Computed values

Crystal, Symmetry, Functional, Remark, Result
Al₃Fe₂Pd, No. 123, r2SCAN, "With all its spins parallel, the crystal lies 37 meV per spin above this order in r2SCAN, which is far less than in the model. So its spins don't follow the model, and none of these values can be relied on", average spin moment per Fe atom including induced moments 1.77 μ_B
CoGaIO₆, No. 163, r2SCAN, -, average spin moment per Co atom including induced moments 3 μ_B
GaI₄V, No. 10, r2SCAN, -, average spin moment per V atom including induced moments 2.14 μ_B
Cu6InO8Cl, Fm-3m, r2SCAN, -, average spin moment per Cu atom including induced moments 0.59 μ_B